Simulation summary

Ni6CoSb (P-6m2) was studied in DFT-LDA, where its average DOS within approximately ±0.2 eV of the Fermi level equals 1.192 states/eV per atom, its electron spin polarization in an energy window around EF equals -53.68 % and its largest local spin magnetic moment μ_spin equals 1.699 μ_B.
C₉H₆AuClN₃PS₃ (P1̄) (P = 2 GPa) was studied in HISS, where its calculated direct band gap equals 4.228 eV and its hole conductivity effective mass (directional harmonic mean) equals 1.538 mₑ.
scheelite lithium holmium fluoride was studied in r2SCAN meta-GGA, where its energy spacing of the two uppermost valence bands equals 0.00 eV.
Within r2SCAN with HSE06 band edges, RhGe on InGaAs2(001) (remark: this method failed a lab check: a barrier's change between two contacts on one III–V crystal; this method failed a lab check: a barrier's change between two nitrides or other such compounds on Si or Ge) is found to have a φBn of 0.06 eV and a φBp of 0.46 eV.
Within r2SCAN+rVV10, Ba5 H1 P3 (P6₃/mcm) is found to have a principal EFG component Vzz at the P site of 2.79 ×10²¹ V/m², a P quadrupolar asymmetry parameter ηQ of 0.15, a principal EFG component Vzz at the H site of 0.038 ×10²¹ V/m², a H quadrupolar asymmetry parameter ηQ of 0.00, a modulus of the hydrogen nuclear quadrupole coupling e²Qq/h of 0.0026 MHz and a highest H NQR frequency of 0.0019 MHz.
Within r2SCAN+U, Mg14ZnNiO16 (P4/mmm) is found to have a root-mean-square displacement of Mg along one axis at 0 K of 0.047 Å, a root-mean-square displacement of Zn along one axis at 0 K of 0.039 Å, a root-mean-square displacement of Ni along one axis at 0 K of 0.037 Å and a root-mean-square displacement of O along one axis at 0 K of 0.051 Å.
Hole carriers in CaHfO₃ (calcium hafnate) (R3̄) was studied in r2SCAN with spin–orbit coupling, where its absolute Seebeck coefficient S(T = 900 K) at doping level N = 1e+18 cm⁻³ equals 891 μV K⁻¹, its absolute Seebeck coefficient S(T = 900 K) at doping level N = 1e+19 cm⁻³ equals 693 μV K⁻¹, its absolute Seebeck coefficient S(T = 900 K) at doping level N = 1e+20 cm⁻³ equals 494 μV K⁻¹ and its absolute Seebeck coefficient S(T = 900 K) at doping level N = 1e+21 cm⁻³ equals 296 μV K⁻¹.
Within r2SCAN with spin–orbit coupling, Co1 Ir5 V4 (P4/mmm) is found to have a m_orb(Co) for M ∥ a of 0.091 μ_B.
Cu3 Mn4 O12 (Immm) was studied in r2SCAN+U, where its Cu 3d partial density of states at the Fermi level per eV per Cu atom equals 0.12, its Mn 3d partial density of states at the Fermi level per eV per Mn atom equals 0.060 and its O 2p partial density of states at the Fermi level per eV per O atom equals 0.080.
The (001) surface of Mg2Zr3N5 (I4/mmm) was studied in r2SCAN meta-GGA, where its specific surface energy equals 1.10 J m-2.
Within vdW-DF2, ordered Al₀.₅In₀.₅GaS₂Se (P1) is found to have a cell volume per atom of 26.2 Å3/atom.
Within r2SCAN meta-GGA, tetragonal silver indium selenide is found to have a wavenumber of the lowest-lying optical phonon at the Brillouin zone centre (negative if imaginary) of 24.20 1/cm.
Within PET-OMat-S (machine-learned potential), Mo1 Ni5 Pt6 (Immm) is found to have a formation energy from the elements of -0.17 eV/atom.
Within PET-OMat-S (machine-learned potential), Au1 Fe1 Ga2 Rh4 (P4/mmm) (remark: doubtful: it relaxed to a cell whose proportions differ from the given one's by over 8%) is found to have a cell volume per atom of 14.4 Å3/atom.
Within r2SCAN meta-GGA, YZrAl4 (F-43m) is found to have a wavenumber of the lowest-lying optical phonon at the Brillouin zone centre (negative if imaginary) of 160.8 1/cm.
Cu2 Hg1 Se3 Sn1 Te1 (Cm) was studied in r2SCAN+rVV10, where its calculated bandgap energy equals 0.00 eV.
Mg2HfTiO6 (R3) (+1.5% uniaxial strain along [0001], other dimensions held) was studied in r2SCAN meta-GGA, where its wavenumber of the lowest-lying optical phonon at the Brillouin zone centre (negative if imaginary) equals 188.5 1/cm, its mean electronic dielectric constant ε∞ equals 4.319, its long-wavelength refractive index n∞ averaged over polarisation directions equals 2.078 and its double refraction (ne − no) equals -0.043.
Within HSE06 hybrid DFT, BaCuBe2F8 (C2/m) is found to have a calculated minimum vertical gap between the valence and conduction bands of 4.80 eV.
Within WC, the H6 Ir1 Li1 Rb2(112̄0) surface (P3̄m1) (11.8 Å slab) is found to have a surface EA of 1.65 eV.
Within r2SCAN meta-GGA, α-aluminum fluoride (R3̄c) is found to have a ρ of 3.24 g cm⁻³, a decomposition energy ΔEd (compound minus competing phases) of -3833 meV per atom and an E_coh per atom of 5.43 eV/atom. As measured, AlF3 (R-3c) has a density of 3.197 g/cm³ (293 K) and a cohesive energy of 510 kcal/mol, or 5.53 eV per atom (298 K).
Within r2SCAN with spin–orbit coupling, Cr3 Fe1 Zr2 (C2/m) is found to have an orbital magnetic moment of zirconium with spins along the b axis of -0.006 μ_B.
C2H9N5O7 (P-1) was studied in r2SCAN+rVV10, where its single-crystal elastic constant C44 equals 15.2 GPa, its single-crystal elastic constant C55 equals 11.1 GPa, its single-crystal elastic constant C66 equals 13.0 GPa, its single-crystal elastic constant C14 equals -1.0 GPa, its single-crystal elastic constant C15 equals 1.2 GPa and its single-crystal elastic constant C16 equals 3.5 GPa.
Within r2SCAN meta-GGA, Ru4 Sn3 Zr1 (I4/mmm) is found to have a (ρλ)_max (worst transport axis) of 54.1 ×10⁻¹⁶ Ω m².
Within r2SCAN0, C2 Si1 Zr1 (P3m1) ((0001) biaxial strain, ε = -2.4%) is found to have a calculated bandgap energy of 1.78 eV.
PtCoO₂(0001) [R3̄m]/ZrO₂(210) [Pca2₁] was studied in r2SCAN+rVV10, where its shortest nearest-neighbour distance across the interface equals 1.99 Å and its interfacial dipole energy equals 1.29 eV.
WIrCu4 (F-43m) was studied in DFT (PBEsol), where its cell volume per atom equals 12.1 Å3/atom.
Within r2SCAN meta-GGA, MgRhIrSn (F-43m) is found to have a plasma frequency ωp of 4.57 eV, an rms band velocity at the Fermi level of 5.33 ×10⁵ m/s and a ρ0 × λ of 16.6 ×10⁻¹⁶ Ω m².
F7 Pt1 Sm1 (P2₁/c) was studied in r2SCAN meta-GGA, where its single-crystal elastic constant C44 equals 53.9 GPa, its single-crystal elastic constant C55 equals 46.9 GPa, its single-crystal elastic constant C66 equals 36.4 GPa, its single-crystal elastic constant C15 equals 23.8 GPa, its single-crystal elastic constant C25 equals -15.9 GPa and its single-crystal elastic constant C35 equals 0.9 GPa.
Within r2SCAN+rVV10, Al2 Bi1 Se4 (P4/nnc) (at a temperature of 300 K) is found to have a median group velocity of heat-carrying phonons along the direction of lowest thermal conductivity of 1.2 km s⁻¹ and a median lifetime of phonons carrying heat along the worst-conducting direction of 54 ps.
La2 Mg1 O6 Si1 (R3̄) was studied in r2SCAN+D3(BJ)-ATM, where its hole conductivity effective mass (directional harmonic mean) equals 1.792 mₑ.
Within r2SCAN meta-GGA, Y8IrZn2 (C2/m) is found to have an average Y Bader charge of 1.09 e, an average Ir Bader charge of -3.66 e and an average Zn Bader charge of -2.52 e.
V4Cr3Pt (P4/mmm) was studied in r2SCAN meta-GGA, where its single-crystal elastic constant C11 equals 263 GPa, its single-crystal elastic constant C12 equals 97.4 GPa, its single-crystal elastic constant C13 equals 75.7 GPa, its single-crystal elastic constant C33 equals 302 GPa, its single-crystal elastic constant C44 equals 85.7 GPa and its single-crystal elastic constant C66 equals 112 GPa.